{"formula": "Sr3Pd6Ga2", "sg": "Im-3m", "xc": "r2SCAN meta-GGA", "real permittivity ε′ at 633 nm": -5.5, "imaginary part of the dielectric function at 633 nm": 13}
{"formula": "AgInS₂(103) (I4̄2d) with an AgAlS₂(103) (I4̄2d) overlayer", "xc": "r2SCAN+rVV10 with HSE06 band edges", "remark": "not checked against measurements", "VBM of AgAlS₂ relative to AgInS₂ [eV]": -0.42, "CBM of AgAlS₂ relative to AgInS₂ [eV]": 1.31}
{"formula": "As1 Cr1 Ge1 O1", "sg": "Pmc2₁, no. 26", "xc": "r2SCAN meta-GGA", "d ln M/d ln V": 0.31, "bulk modulus [GPa]": 63.0}
{"formula": "dibarium silicide", "sg": "Pnma, no. 62", "case": "vacancy on the Ba sublattice (V_Ba), 4c position, (x, y, z) = (0.02, 0.25, 0.17)", "xc": "r2SCAN with HSE06 band edges", "remark": "further charges may be stable", "E(2+/0) - E_VBM [eV]": 0.00, "E_CBM - E(2+/0) [eV]": 0.30, "E(0/1-) - E_VBM [eV]": 0.01, "E_CBM - E(0/1-) [eV]": 0.30, "E(1-/2-) - E_VBM [eV]": 0.02, "E_CBM - E(1-/2-) [eV]": 0.28}
{"formula": "B6 Cd1 O18 Sn1 Sr6", "sg": "R3̄, no. 148", "xc": "r2SCAN shifted to the HSE06 gap", "photon energy at which the direct absorption coefficient reaches 1 μm⁻¹ [eV]": 6.22, "theoretical blueshift of the absorption onset from the bandgap [eV]": 0.65, "photon energy at which the direct absorption coefficient reaches 10 μm⁻¹ [eV]": 6.94, "589 nm absorption coefficient due to k-conserving transitions [per μm]": 0.00, "ideal solar cell efficiency η (thickness L = 0.5 μm, direct absorption) [%]": 0.0}
{"formula": "Gd1 Li1 Sn1", "sg": "P6₃mc, no. 186", "xc": "r2SCAN meta-GGA", "average volume per atom [Å3/atom]": 23.8}
{"formula": "BeTe(001)–Ho interface", "xc": "r2SCAN meta-GGA", "interfacial energy γ [J m⁻²]": -1.21}
{"formula": "CsYbBr3", "sg": "Pm-3m", "case": "electrons", "xc": "r2SCAN+SOC", "remark": "The undoped crystal's own electrons and holes change the coefficient by 10 μV/K or more up to 10¹⁹ per cm³ at 600 K and up to 10¹⁹ at 900 K, and the second set's often at heavier doping and lower temperature too. Those values hang on the gap, and on giving electrons and holes the same relaxation time. r2SCAN usually makes a gap too narrow. HSE06 gives these bands a gap of 2.36 eV", "Seebeck coefficient (1e+18 cm⁻³ doping, 600 K) [μV K⁻¹]": -301, "Seebeck coefficient (1e+19 cm⁻³ doping, 600 K) [μV K⁻¹]": -245, "Seebeck coefficient (1e+20 cm⁻³ doping, 600 K) [μV K⁻¹]": -128, "Seebeck coefficient (1e+21 cm⁻³ doping, 600 K) [μV K⁻¹]": -86}
{"formula": "K1 Na1 S1", "sg": "Pnma, no. 62", "xc": "r2SCAN meta-GGA", "phonon free energy at 50 K [meV/atom]": 28, "phonon free energy at 100 K [meV/atom]": 24, "phonon free energy at 200 K [meV/atom]": 4, "phonon free energy at 298 K [meV/atom]": -28, "phonon free energy at 600 K [meV/atom]": -167, "phonon free energy at 1000 K [meV/atom]": -412}
{"formula": "scheelite-type barium tungsten oxide", "xc": "GW (G0W0 from r2SCAN)", "theoretical electronic band gap [eV]": 7.36}
{"formula": "B1 Fe2 O5 Sc1", "sg": "Pbam, no. 55", "xc": "r2SCAN+U", "average partial charge on iron by Bader partitioning [e]": 1.47, "average partial charge on scandium by Bader partitioning [e]": 2.10, "average partial charge on boron by Bader partitioning [e]": 2.41, "average partial charge on oxygen by Bader partitioning [e]": -1.49}
{"formula": "P-3m1 Ti2O(0001) on R-3m YOF(0001)", "xc": "r2SCAN+rVV10 with HSE06 band edges", "remark": "this method failed a lab check: a barrier's change between two metals on one substrate", "n-SBH [eV]": 1.61, "p-SBH [eV]": 5.05}